Ni$_2$SnGe (space group P$\bar{6}$m2) was studied in r2SCAN meta-GGA, where its unscreened intraband plasma energy equals 7.01 eV, its lowest bare plasma energy over all polarisations equals 4.93 eV, its first (lowest) plasmon energy equals 16.17 eV, its plasmonic FOM (−Re ε/Im ε) at 633 nm equals 0.03, its fraction of incident sunlight absorbed by an opaque specimen equals 36 % and its VLT (10 nm film) equals 26 %.

Within r2SCAN meta-GGA, RhPtZn$_6$ (space group Pmm2) is found to have an unscreened intraband plasma energy of 5.93 eV, a lowest bare plasma energy over all polarisations of 4.33 eV, a first (lowest) plasmon energy of 14.53 eV, a plasmonic FOM (−Re ε/Im ε) at 633 nm of 0.52, a fraction of incident sunlight absorbed by an opaque specimen of 35 % and a VLT (10 nm film) of 28 %.